[r2SCAN+rVV10] magnesium tetraborate (P6122): shear modulus = 154 GPa, Young's modulus = 372 GPa
[r2SCAN0, Reuss's bound, as under hydrostatic pressure] Be4Si2O9H2 (Cmc21): bulk modulus = 76 GPa [measured: bulk modulus = 70 GPa (bertrandite, single crystal, isothermal, static compression)]
[r2SCAN + spin-orbit coupling] Y4OsCl4 (C2/c): r2SCAN gap with the coupling = 0.75 eV
[DFT-HSE06] Ta3NbSn2Se12 (P1): calculated smallest direct gap = 1.214 eV
[DFT-r2SCAN] barium gold silicide BaAu3Si (R3m): plasma frequency = 4.73 eV, rms Fermi velocity = 8.47 ×10⁵ m/s, resistivity times mean free path = 19.1 ×10⁻¹⁶ Ω m², lowest plasma frequency = 4.63 eV, highest plasma frequency = 4.92 eV, resistivity times mean free path along best axis = 17.7 ×10⁻¹⁶ Ω m²
[DFT-r2SCAN] Pt3CuSn (C2/c): volume = 15.6 Å³/atom
[r2SCAN+rVV10] a-As42Ge13Se20Te25 (remark: a learned potential made the glass): harmonic heat capacity (500 K) = 0.277 J/(g K), harmonic heat capacity (600 K) = 0.278 J/(g K)
[DFT-HSE06] magnesium tin oxide MgSn2O3 (Pnma), (101) surface, terminated by Sn (out of SnO) over O (out of Sn2O), Sn, O, Mg, O, 2 Sn (out of Sn2O), O (out of SnO) and O, from the bulk band edges: surface electron affinity = 3.51 eV
[r2SCAN+U] Ba4FeNbO8 (P21/c): shear modulus = 37 GPa, Young's modulus = 95 GPa
[DFT-PBEsol] RhCoPtAl (Pmmm), spins 120° spiral: largest spin moment on one atom = 1.231 μB, energy relative to the parallel start = -14.26 meV per Co atom, density of states within about 0.4 eV of the Fermi level = 1.213 states/eV per atom
[r2SCAN+rVV10] GeN2I2 (C2/m): formation energy = -0.19 eV/atom
[HSE06 + spin-orbit coupling] InP/In0.5Al0.3125Ga0.1875As0.875P0.125 interface, (001) orientation, at the in-plane lattice constant of InP: electron barrier from the first layer into the second = 0.056 eV, hole barrier from the first layer into the second = -0.250 eV, calculated first layer's gap = 1.384 eV, calculated second layer's gap = 1.190 eV
[r2SCAN+rVV10] Nb3TeBr4Cl3 (P3m1): electron density of states mass = 5.5 m_e, effective density of conduction states at 300 K = 3.2e+20 per cm³, distance to the next conduction band = 0.63 eV, hole mass = 9.1 m_e, hole density of states mass = 11 m_e, effective density of valence states at 300 K = 9.3e+20 per cm³
[PET-OMat-S (machine-learned potential)] NbTi3C2N2 (R3m), uniaxial [11-20] strain of -4.5%: volume = 10.0 Å³/atom
[DFT-r2SCAN] CaB2C2 (I4/mcm), temp. 300 K: median speed (heat carriers along the best direction) = 6.5 km/s, median lifetime (heat carriers along the best direction) = 5.3 ps
[r2SCAN+rVV10] manganese zirconium sulfide MnZrS4 (P2/m): field gradient Vzz (Mn) = 1.62 ×10²¹ V/m², field gradient's asymmetry (Mn) = 0.77, quadrupole coupling size (Mn) = 12.9 MHz, highest NQR line (Mn) = 3.55 MHz, field gradient Vzz (Zr) = -2.38 ×10²¹ V/m², field gradient's asymmetry (Zr) = 0.29
[r2SCAN+U] zinc cobalt oxide Zn2Co3O8 (P-1): shear modulus = 49.6 GPa, Young's modulus = 135 GPa, Poisson ratio = 0.36, density = 5.68 g/cm³, hydrostatic bulk modulus = 164 GPa, universal anisotropy index = 5.8
[DFT-r2SCAN] calcium nickel aluminum silicide Ca3NiAl3Si2 (P-62m): states at the Fermi level = 0.35 per eV per atom
[DFT-r2SCAN] rubidium titanium oxide Rb18Ti4O17 (P-1): density = 3.77 g/cm³, energy above competing phases = 12 meV/atom, cohesive energy = 4.18 eV/atom
[r2SCAN+rVV10] CsCl-type HoHg (111) grown on rhombohedral NiTiO3 (0001): shortest distance across = 2.22 Å, interface dipole = -0.572 eV
[DFT-r2SCAN] Hf3ZrSi2 (Cmmm): shear modulus = 105 GPa, Young's modulus = 254 GPa
[r2SCAN+rVV10] Ba2GeTe2F2 (P-4m2): energy above hull = 97 meV/atom, cohesive energy = 4.54 eV/atom, density = 5.28 g/cm³, formation energy with spin-orbit coupling = -2.356 eV/atom
[DFT-HSE06] hafnium titanium carbide Hf5Ti2C7 (C2/m), neutral hafnium vacancy (site 1 of 3), 42-atom supercell: density of states within about 0.4 eV of the Fermi level = 0.204 states/eV per atom
[DFT-r2SCAN] calcium hafnium titanium oxide CaHfTi2O7 (P-1): electrons per atom (filled shells, Hf 5d) = 1.6, band centre from the valence band top (filled shells, Hf 5d) = -3.01 eV, electrons per atom (filled shells, Ti 3d) = 1.9, band centre from the valence band top (filled shells, Ti 3d) = -3.11 eV, electrons per atom (filled shells, O 2p) = 5.0, band centre from the valence band top (filled shells, O 2p) = -2.14 eV